Computed values

wollastonite (CaSiO3) in P-1, interstitial O by HSE -> charge-state transition level (+/2+) referenced to the VBM 0.59 eV, charge-state transition level (+/2+) under the CBM 6.07 eV, charge-state transition level (0/+) referenced to the VBM 1.19 eV, charge-state transition level (0/+) under the CBM 5.47 eV, charge-state transition level (2-/0) referenced to the VBM 3.32 eV, charge-state transition level (2-/0) under the CBM 3.34 eV
YSbSe3 in P21/m, V_Se center, site 2e at 0.42 0.25 0.34 by r2SCAN+rVV10 with HSE06 band edges (remark: further charges may be stable) -> charge-state transition level (+/2+) referenced to the VBM 0.53 eV, charge-state transition level (+/2+) under the CBM 0.81 eV, charge-state transition level (0/+) referenced to the VBM 0.53 eV, charge-state transition level (0/+) under the CBM 0.80 eV, charge-state transition level (-/0) referenced to the VBM 1.03 eV, charge-state transition level (-/0) under the CBM 0.30 eV